DFT results

Co₃CuAl₂ (P4mm, tetragonal), +1.5% biaxial strain parallel to (001); PBEsol+DMFT; electronic heat capacity coefficient: 44.874 mJ/(mol K²)